- Li2SeTa2Te3 (P3m1, no. 156): SCAN cell volume V 169.1 Å³, number of formula units Z 1
- TiCo2 intermetallic (P63/mmc, no. 194): PET-OMat-S (machine-learned potential) volume of the unit cell (12 atoms) 146.7 Å³
- NiRhAl2 intermetallic (P4/mmm, no. 123): r2SCAN unit cell volume (Z = 1) 50.44 Å³
- Tm2S3 (Ia-3): vdW-DF2 unit cell volume (80 atoms) 2086 Å³
- Mg3Ir5B2 (P4/mbm): r2SCAN unit cell volume 263.8 Å³, number of atoms in the cell 20, volume per atom 13.19 Å³
- BeAg2SnTe4 (beryllium silver tin telluride) (I-42m, no. 121): PBEsol unit cell volume (16 atoms) 469.9 Å³
- La2SbSe (Imma): PBEsol cell volume V 976.0 Å³, number of atoms in the cell 32
- Ni3Cu7Sn3 (P63): PBE unit cell volume (Z = 2) 360.1 Å³, volume per atom 13.85 Å³
- W6Co6C (Fd-3m): r2SCAN volume of the unit cell 1291 Å³, number of formula units Z 8
- CN3Ti2V2 (Cmmm, no. 65): r2SCAN conventional cell volume 147.4 Å³, number of atoms in the cell 16, volume per atom 9.211 Å³
- V5Si3 (I4/mcm): PBE conventional cell volume (Z = 4) 417.3 Å³, volume per atom 13.04 Å³
- CuMg2Cl6 (copper magnesium chloride) (C2/m, no. 12): r2SCAN+rVV10 cell volume V (18 atoms) 387.2 Å³, volume per atom 21.51 Å³